Calculations on BeScAlO4 (Pnma) with PBEsol yield a volume of the conventional unit cell of 262.1 Å³, a number of atoms in the cell of 28 and a volume per atom of 9.360 Å³.
With r²SCAN+D4, we obtain for trigonal praseodymium rhodium bromide (PrRhBr) (P-3m1) a unit-cell volume of 169.7 Å³ and a number of formula units Z of 2.
With MACE-MPA-0 (machine-learned potential), we obtain for rhombohedral Ni3Cu3Sn2 intermetallic (R-3m) a unit cell volume (hexagonal axes, Z = 3) of 326.4 Å³.
Calculations on orthorhombic lithium iron oxide (Li2FeO2) (Immm) with r²SCAN+U yield a unit-cell volume of 102.3 Å³ and a number of atoms in the cell of 10.
With HSE06, we obtain for tetragonal Sr2CoO3Cl (I4mm) a volume of the unit cell (14 atoms) of 238.4 Å³.
With r2SCAN, we obtain for monoclinic Sn6SeTe5 (C2/m) a unit-cell volume (24 atoms) of 755.8 Å³ and a volume per atom of 31.49 Å³.
Calculations on cubic HfCu4Cd intermetallic (F-43m) with HSE06 yield a unit cell volume (24 atoms) of 347.9 Å³.
With rigid-ion Morse (force field), we obtain for orthorhombic magnesium tin oxide (Mg2SnO4) (Pbam) a cell volume of 156.3 Å³ and a number of atoms in the cell of 14.
With r²SCANh, we obtain for triclinic lithium lutetium titanium oxide (LiLu5Ti2O12) (P-1) a volume of the conventional unit cell of 458.4 Å³ and a number of formula units Z of 2.
Calculations on hexagonal Mg2Ag3In3 intermetallic (P-6m2) with PET-OMat-S (machine-learned potential) yield a unit cell volume of 168.2 Å³ and a number of atoms in the cell of 8.
With r²SCAN+U, we obtain for monoclinic magnesium vanadium oxide (Mg2VO3) (C2/m) a conventional cell volume (24 atoms) of 229.2 Å³.
Calculations on K2TiPoO6 (Fm-3m) with r2SCAN yield a volume of the conventional unit cell (Z = 4) of 515.5 Å³ and a volume per atom of 12.89 Å³.